Simulation summary

Task: estimate the DFT (r2SCAN) result for tetragonal FeRhPd (I4mm).
Answer: ⟨ε_2^inter⟩ (800–2500 nm) 55

Q: What does DFT (r2SCAN) give for tetragonal La₂ScNi₃Ge₄ (P4̄m2)?
A: The ⟨ε_2^inter⟩ (800–2500 nm) is 25.

Task: estimate the DFT (r2SCAN) result for tetragonal Ag₄Te (I4/m).
Answer: ⟨ε_2^inter⟩ (800–2500 nm) 31

Task: estimate the DFT (r2SCAN) result for BaIrGa (P63/mmc).
Answer: ⟨ε_2^inter⟩ (800–2500 nm) 27